DFT results

Compound	Symmetry	Case	Method	Result
CdSiAs1.25P0.75	#122	random solid solution	r²SCAN	mixing energy 5.2 meV/atom; interaction parameter 0.044 eV per shared site; density 4.67 g/cm³; volume above Vegard's law -0.1 %
Bi1.25Sb0.75S3	#62	random solid solution	r²SCAN+rVV10	mixing energy 0.7 meV/atom; interaction parameter 0.007 eV per shared site; density 5.96 g/cm³; volume above Vegard's law 0.2 %
Sr0.875Ba0.125Gd2O4	#62	random solid solution	r²SCAN	mixing energy 2.1 meV/atom; interaction parameter 0.135 eV per shared site; net spin moment 0.00 μB/atom; density 7.34 g/cm³; volume above Vegard's law 0.1 %
Cu1.875Au0.125O	#224	random solid solution	r²SCAN	mixing energy -2.3 meV/atom; interaction parameter -0.059 eV per shared site; density 6.78 g/cm³; volume above Vegard's law 0.1 %
ZnGe0.25Si0.75P2	#122	random solid solution	r²SCAN	mixing energy 0.9 meV/atom; interaction parameter 0.020 eV per shared site; density 3.61 g/cm³; volume above Vegard's law 0.0 %
ZnSn0.75Si0.25P2	#122	random solid solution	r²SCAN	mixing energy 13.3 meV/atom; interaction parameter 0.284 eV per shared site; density 4.28 g/cm³; volume above Vegard's law 0.0 %